Calculated properties

## Cd2SeTe [P4/mmm]
DFT-PBEsol results
unit cell volume: 98.23 Å³
number of formula units Z: 1

## calcium indium oxide [Fd-3m]
DFT-r2SCAN results
cell volume V (56 atoms): 799.1 Å³
volume per atom: 14.27 Å³